First-principles data

Ta3Mo (Immm)
functional: PET-OMAD-S (machine-learned potential)
unit cell volume (Z = 2): 136.1 Å³
volume per atom: 17.01 Å³

simple cubic silicon
functional: r2SCAN
unit cell volume: 16.11 Å³
number of atoms in the cell: 1
volume per atom: 16.11 Å³

Ti4VMo3C4 (R3m)
functional: PET-MAD-S 1.6 (machine-learned potential)
unit cell volume (hexagonal axes): 446.8 Å³
number of formula units Z: 3

Rb2MnBr4 (I4/mmm)
functional: r2SCAN
unit-cell volume (14 atoms): 485.7 Å³

Ba2HgS2Br2 (C2/m)
functional: mBEEF
volume of the unit cell: 555.8 Å³
number of atoms in the cell: 14
volume per atom: 39.70 Å³

Mn3Ni5 (Im-3m)
functional: PBE
unit cell volume (16 atoms): 191.3 Å³

Heusler Pd2ZrAl
functional: PBEsol
volume of the unit cell (Z = 4): 260.2 Å³

NbAg (P4/nmm)
functional: PET-OMat-S (machine-learned potential)
volume of the conventional unit cell (4 atoms): 71.99 Å³

stannite-type Cu2CdSiTe4
functional: PBEsol
volume of the unit cell (16 atoms): 436.3 Å³
volume per atom: 27.27 Å³

thallium bismuth sulfide (R-3m)
functional: LDA
unit cell volume (hexagonal axes, Z = 3): 308.5 Å³

Sc2NiGe (Amm2)
functional: PBE
volume of the unit cell: 144.2 Å³
number of formula units Z: 2

Sr2Au (Pnnm)
functional: r²SCAN+SOC
unit-cell volume: 248.2 Å³
number of formula units Z: 2
volume per atom: 41.37 Å³